Computed values

r2SCAN predicts that orthorhombic Zr3IrS (space group Cmcm) has an interband part of Im ε(ω) at a photon energy of 3 eV of 11 and an interband part of Im ε(ω) at a photon energy of 5 eV of 9.3. r2SCAN gives orthorhombic Hf2Al3 (space group Fdd2) an interband part of Im ε(ω) at a photon energy of 0.5 eV of 46, an interband part of Im ε(ω) at a photon energy of 0.75 eV of 24, an interband part of Im ε(ω) at a photon energy of 1 eV of 28, an interband part of Im ε(ω) at a photon energy of 1.25 eV of 25, an interband part of Im ε(ω) at a photon energy of 1.5 eV of 26 and an interband part of Im ε(ω) at a photon energy of 2 eV of 23. r2SCAN gives hexagonal Nb4AuInC2 (space group P-6m2) an interband part of Im ε(ω) at a photon energy of 0.5 eV of 30, an interband part of Im ε(ω) at a photon energy of 0.75 eV of 37, an interband part of Im ε(ω) at a photon energy of 1 eV of 58, an interband part of Im ε(ω) at a photon energy of 1.25 eV of 33, an interband part of Im ε(ω) at a photon energy of 1.5 eV of 31 and an interband part of Im ε(ω) at a photon energy of 2 eV of 20. r2SCAN predicts that Li2Mg3Pt2Ga (space group P-4m2) has an interband part of Im ε(ω) at a photon energy of 0.5 eV of 77, an interband part of Im ε(ω) at a photon energy of 0.75 eV of 69, an interband part of Im ε(ω) at a photon energy of 1 eV of 33, an interband part of Im ε(ω) at a photon energy of 1.25 eV of 18, an interband part of Im ε(ω) at a photon energy of 1.5 eV of 13 and an interband part of Im ε(ω) at a photon energy of 2 eV of 5.4. r2SCAN gives tetragonal Mg5PdCu4 (space group P4/mmm) an interband part of Im ε(ω) at a photon energy of 3 eV of 5.4 and an interband part of Im ε(ω) at a photon energy of 5 eV of 3.2. r2SCAN predicts that hexagonal TiMnB4 (space group P6/mmm) has an interband part of Im ε(ω) at a photon energy of 3 eV of 12 and an interband part of Im ε(ω) at a photon energy of 5 eV of 8.5. r2SCAN gives tetragonal Ag2Zn2Ga (space group P4/mbm) an interband part of Im ε(ω) at a photon energy of 0.5 eV of 99, an interband part of Im ε(ω) at a photon energy of 0.75 eV of 75, an interband part of Im ε(ω) at a photon energy of 1 eV of 85, an interband part of Im ε(ω) at a photon energy of 1.25 eV of 61, an interband part of Im ε(ω) at a photon energy of 1.5 eV of 42 and an interband part of Im ε(ω) at a photon energy of 2 eV of 17. r2SCAN predicts that monoclinic SrMgGa (space group C2/m) has an interband part of Im ε(ω) at a photon energy of 0.5 eV of 30, an interband part of Im ε(ω) at a photon energy of 0.75 eV of 24, an interband part of Im ε(ω) at a photon energy of 1 eV of 27, an interband part of Im ε(ω) at a photon energy of 1.25 eV of 25, an interband part of Im ε(ω) at a photon energy of 1.5 eV of 21 and an interband part of Im ε(ω) at a photon energy of 2 eV of 18. r2SCAN predicts that hexagonal NaSrPt6B2 (space group P6/mmm) has an interband part of Im ε(ω) at a photon energy of 0.5 eV of 25, an interband part of Im ε(ω) at a photon energy of 0.75 eV of 22, an interband part of Im ε(ω) at a photon energy of 1 eV of 27, an interband part of Im ε(ω) at a photon energy of 1.25 eV of 37, an interband part of Im ε(ω) at a photon energy of 1.5 eV of 37 and an interband part of Im ε(ω) at a photon energy of 2 eV of 20. r2SCAN predicts that BaMg4Sn2 (space group P42/mnm) has an interband part of Im ε(ω) at a photon energy of 0.5 eV of 40, an interband part of Im ε(ω) at a photon energy of 0.75 eV of 36, an interband part of Im ε(ω) at a photon energy of 1 eV of 21, an interband part of Im ε(ω) at a photon energy of 1.25 eV of 24, an interband part of Im ε(ω) at a photon energy of 1.5 eV of 28 and an interband part of Im ε(ω) at a photon energy of 2 eV of 26. r2SCAN gives monoclinic Pd8SbAs2 (space group C2/m) an interband part of Im ε(ω) at a photon energy of 0.5 eV of 62, an interband part of Im ε(ω) at a photon energy of 0.75 eV of 46, an interband part of Im ε(ω) at a photon energy of 1 eV of 32, an interband part of Im ε(ω) at a photon energy of 1.25 eV of 24, an interband part of Im ε(ω) at a photon energy of 1.5 eV of 20 and an interband part of Im ε(ω) at a photon energy of 2 eV of 16. r2SCAN predicts that HfV4In (space group F-43m) has an interband part of Im ε(ω) at a photon energy of 3 eV of 16 and an interband part of Im ε(ω) at a photon energy of 5 eV of 11. r2SCAN predicts that orthorhombic LaPd (space group Cmcm) has an interband part of Im ε(ω) at a photon energy of 3 eV of 12 and an interband part of Im ε(ω) at a photon energy of 5 eV of 8.1. r2SCAN+rVV10 gives hexagonal ZrSb (space group P63/mmc) an interband part of Im ε(ω) at a photon energy of 3 eV of 13 and an interband part of Im ε(ω) at a photon energy of 5 eV of 8.6. r2SCAN predicts that Nb3RhC (space group Cmcm) has an interband part of Im ε(ω) at a photon energy of 3 eV of 17 and an interband part of Im ε(ω) at a photon energy of 5 eV of 14. r2SCAN gives cuprostibite (dicopper antimonide) an interband part of Im ε(ω) at a photon energy of 0.5 eV of 42, an interband part of Im ε(ω) at a photon energy of 0.75 eV of 32, an interband part of Im ε(ω) at a photon energy of 1 eV of 19, an interband part of Im ε(ω) at a photon energy of 1.25 eV of 16, an interband part of Im ε(ω) at a photon energy of 1.5 eV of 19 and an interband part of Im ε(ω) at a photon energy of 2 eV of 12. r2SCAN gives orthorhombic Sc6Rh5Pt (space group Cmmm) an interband part of Im ε(ω) at a photon energy of 3 eV of 6.0 and an interband part of Im ε(ω) at a photon energy of 5 eV of 13. r2SCAN gives tetragonal Ba2Pd4InSb3 (space group P-4m2) an interband part of Im ε(ω) at a photon energy of 3 eV of 7.0 and an interband part of Im ε(ω) at a photon energy of 5 eV of 6.5. r2SCAN predicts that tetragonal ordered Hf0.5Ti0.5Pd7 (space group P4/mmm) has an interband part of Im ε(ω) at a photon energy of 0.5 eV of 88, an interband part of Im ε(ω) at a photon energy of 0.75 eV of 47, an interband part of Im ε(ω) at a photon energy of 1 eV of 36, an interband part of Im ε(ω) at a photon energy of 1.25 eV of 29, an interband part of Im ε(ω) at a photon energy of 1.5 eV of 36 and an interband part of Im ε(ω) at a photon energy of 2 eV of 26. r2SCAN gives hexagonal Ti6RhSe2 (space group P-62m) an interband part of Im ε(ω) at a photon energy of 0.5 eV of 64, an interband part of Im ε(ω) at a photon energy of 0.75 eV of 60, an interband part of Im ε(ω) at a photon energy of 1 eV of 39, an interband part of Im ε(ω) at a photon energy of 1.25 eV of 43, an interband part of Im ε(ω) at a photon energy of 1.5 eV of 35 and an interband part of Im ε(ω) at a photon energy of 2 eV of 26. r2SCAN predicts that ZrRu2 (space group Fd-3m) has an interband part of Im ε(ω) at a photon energy of 3 eV of 15 and an interband part of Im ε(ω) at a photon energy of 5 eV of 12. r2SCAN+rVV10 gives tetragonal AgCuIn2Se4 (space group I-42m) an interband part of Im ε(ω) at a photon energy of 0.5 eV of 3.0, an interband part of Im ε(ω) at a photon energy of 0.75 eV of 2.8, an interband part of Im ε(ω) at a photon energy of 1 eV of 2.7, an interband part of Im ε(ω) at a photon energy of 1.25 eV of 2.9, an interband part of Im ε(ω) at a photon energy of 1.5 eV of 3.6 and an interband part of Im ε(ω) at a photon energy of 2 eV of 5.1. r2SCAN+rVV10 predicts that orthorhombic La2C (space group Cmce) has an interband part of Im ε(ω) at a photon energy of 3 eV of 13 and an interband part of Im ε(ω) at a photon energy of 5 eV of 4.6. r2SCAN predicts that orthorhombic Mg3Cu4P4 (space group Immm) has an interband part of Im ε(ω) at a photon energy of 3 eV of 15 and an interband part of Im ε(ω) at a photon energy of 5 eV of 10.